{"formula": "oP10-CrB₄(001) surface", "case": "slab thickness = 5.7 Å", "xc": "PBEsol+DMFT", "electronic heat capacity coefficient γ [mJ/(mol K²)]": 8.785}
{"formula": "Fe₃PbTe₂", "sg": "#194", "case": "cell parameters taken from Fe₃GeTe₂", "xc": "PBEsol+DMFT", "electronic heat capacity coefficient γ [mJ/(mol K²)]": 122.46}
{"formula": "Ba2CoZnN", "sg": "P4/mmm", "xc": "PBEsol+DMFT", "electronic heat capacity coefficient γ [mJ/(mol K²)]": 6.820}
{"formula": "V₃Mo₃Sb₂", "sg": "#155", "xc": "PBEsol+DMFT", "electronic heat capacity coefficient γ [mJ/(mol K²)]": 15.840}
{"formula": "Sc₃RuAg₂", "sg": "#123", "xc": "PBEsol+DMFT", "electronic heat capacity coefficient γ [mJ/(mol K²)]": 10.770}
{"formula": "TiW2NiSi4", "sg": "Pm", "xc": "PBEsol+DMFT", "electronic heat capacity coefficient γ [mJ/(mol K²)]": 15.160}
{"formula": "Cr₃Ge", "sg": "#221", "xc": "PBEsol+DMFT", "electronic heat capacity coefficient γ [mJ/(mol K²)]": 23.924}
{"formula": "Nb₃CrAl₂C₂", "sg": "#156", "xc": "PBEsol+DMFT", "electronic heat capacity coefficient γ [mJ/(mol K²)]": 7.984}
{"formula": "SrRuGa", "sg": "#129", "xc": "PBEsol+DMFT", "electronic heat capacity coefficient γ [mJ/(mol K²)]": 4.506}
{"formula": "ordered Zr₀.₅Ti₀.₅As", "sg": "#187", "xc": "PBEsol+DMFT", "electronic heat capacity coefficient γ [mJ/(mol K²)]": 2.122}
{"formula": "Ti₆CO₂", "sg": "#162", "xc": "PBEsol+DMFT", "electronic heat capacity coefficient γ [mJ/(mol K²)]": 23.193}
{"formula": "paramontroseite VO₂", "sg": "#62", "case": "+2% [001] uniaxial strain, lateral dimensions fixed", "xc": "PBEsol+DMFT", "electronic heat capacity coefficient γ [mJ/(mol K²)]": 28.665}